First-principles data

We ran r²SCAN on stillwellite-type SrBPO5 and found that its percent change of axes for 1 percent of volume (a) is 0.36 and its percent change of axes for 1 percent of volume (c) is 0.28.

We ran r2SCAN with HSE06 band edges on a V_W center in rhombohedral W2Ba3O9 [R-3c, No. 167] and found that its unpaired electrons (charge -2) is 0.00, its unpaired electrons (charge -3) is 1, its unpaired electrons (charge -4) is 0.00 and its unpaired electrons (charge -6) is 0.00.

When triclinic InAuF6 [P-1, No. 2] (spin polarization neglected) is calculated with r²SCAN, the formation energy is -1.9 eV per atom.

We ran r²SCAN on orthorhombic Pt2CoNb [Pmmn, No. 59] and found that its resistivity times mean free path along worst axis is 23.7 ×10⁻¹⁶ Ω m².